{"formula": "hexagonal ScBC(11-24) surface", "sg": "P63/mmc, hexagonal", "xc": "r2SCAN meta-GGA", "work function Φ [eV]": 3.15}
{"formula": "LiSrO", "sg": "P4/nmm", "case": "(111) surface", "xc": "r2SCAN meta-GGA", "work function Φ [eV]": 2.28}